formula & symmetry & case & method & result & expt. \\
\hline
Ba$_3$Cu$_2$Ga$_3$ & C2/m & - & r2SCAN meta-GGA & bulk elastic modulus 33 GPa & - \\
La$_3$Ni$_8$Rh & R$\bar{3}$m & - & r2SCAN meta-GGA & electric field gradient V$_{zz}$ at Rh -14.2 ×10²¹ V/m²; η$_Q$(Rh) 0.00 & - \\
LaYPd6 & P4/mmm & (211) surface & r2SCAN meta-GGA & work function φ 3.64 eV & - \\
D022 tantalum trialuminide & - & - & DFT (PBEsol) & E$_{form}$ -0.32 eV per atom & formation enthalpy = -26.1 kcal/mol, or -0.283 eV/atom (298 K) \\